{"formula": "BaLa3LuSi3O13", "sg": "P63", "case": "temperature: 300", "xc": "DFT-r2SCAN", "lattice thermal conductivity in its best direction at 300 K by the Boltzmann equation in r2SCAN [W/(m K)]": 2.45, "mean lattice thermal conductivity with one isotope of each element at 300 K by the Boltzmann equation in r2SCAN [W/(m K)]": 2.29, "share of the heat-carrying phonons' scattering that is by four-phonon collisions at 300 K by the Boltzmann equation in r2SCAN [%]": 8.5, "free path beyond which half of the heat is carried at 300 K by the Boltzmann equation in r2SCAN [nm]": 42.5, "lattice thermal conductivity along a at 300 K by the Boltzmann equation in r2SCAN [W/(m K)]": 2.19, "lattice thermal conductivity along b at 300 K by the Boltzmann equation in r2SCAN [W/(m K)]": 2.19}
{"formula": "Sr₂NiFeO₆", "sg": "No. 225", "xc": "r2SCAN+U", "electrons per atom (filled shells, Ni 3d)": 8.0, "band centre from the Fermi level (filled shells, Ni 3d) [eV]": -3.58, "electrons per atom (filled shells, Fe 3d)": 5.6, "band centre from the Fermi level (filled shells, Fe 3d) [eV]": -5.66, "electrons per atom (filled shells, O 2p)": 5.1, "band centre from the Fermi level (filled shells, O 2p) [eV]": -2.26}
{"formula": "Ti₃SiC₂ contact on CdS (0001)", "xc": "r2SCAN with HSE06 band edges", "remark": "this method failed a lab check: a barrier's change between two contacts on one III–V crystal; this method failed a lab check: a barrier's change between two nitrides or other such compounds on Si or Ge", "electron barrier [eV]": 0.10, "hole barrier [eV]": 2.06}
{"formula": "trigonal SrMg₂N₂ (0001)/cubic BP (111)B interface, lattice match 2", "xc": "r2SCAN+rVV10", "work of separation [J/m²]": 3.00, "shortest distance across [Å]": 1.29, "interface dipole [eV]": -3.27}
{"formula": "Sc₂AgZn₁₆", "sg": "No. 160", "xc": "DFT-r2SCAN", "reflectance (450 nm) [%]": 61, "reflectance (550 nm) [%]": 56, "reflectance (633 nm) [%]": 55, "reflectance (650 nm) [%]": 55}
{"formula": "Au₁₀ZnAg", "sg": "No. 12", "xc": "PBEsol+D3(BJ)", "density of states within about 0.4 eV of the Fermi level [states/eV per atom]": 0.287}
{"formula": "BiMoO4F", "sg": "C2/m", "xc": "DFT-r2SCAN", "quadrupole coupling size (Mo) [MHz]": 1.81, "highest NQR line (Mo) [MHz]": 0.481, "field gradient Vzz (F) [×10²¹ V/m²]": 7.93, "field gradient's asymmetry (F)": 0.23}
{"formula": "CuRuO₃", "sg": "No. 204", "xc": "r2SCAN+U", "mean Bader charge (Cu) [e]": 1.11, "mean Bader charge (Ru) [e]": 1.92, "mean Bader charge (O) [e]": -1.01}
{"formula": "ZrMo₃B₂C₂(001) surface", "sg": "No. 38", "xc": "DFT-r2SCAN", "surface energy [J/m2]": 2.16}
{"formula": "ZnIn₂SnP₄", "sg": "No. 121", "case": "vacant phosphorus site", "xc": "DD-RSH-CAM", "transition level above valence band (+1/0) [eV]": 0.86, "transition level below conduction band (+1/0) [eV]": 0.66, "transition level above valence band (0/-1) [eV]": 0.96, "transition level below conduction band (0/-1) [eV]": 0.56}
{"formula": "C₂H₄Cl₂", "sg": "No. 62", "xc": "r2SCAN + spin-orbit coupling", "valence spin splitting [meV]": 0.00, "valence spin splitting coefficient α [eV Å]": 0.00, "conduction spin splitting [meV]": 0.00, "conduction spin splitting coefficient α [eV Å]": 0.00}
{"formula": "PbCdSSe", "sg": "No. 156", "xc": "WC", "calculated smallest direct gap [eV]": 1.450}